Simulation summary

| Formula | Theory | Convex hull distance ΔE_hull [meV/atom] | Crystal density [g/cm3] | observed |
|---|---|---|---|---|
| hexagonal NiRbF₃ | r2SCAN+U | 0.0 | 4.73 | density 4.74 g/cm³ (6H, powder, X-ray density, X-ray diffraction) |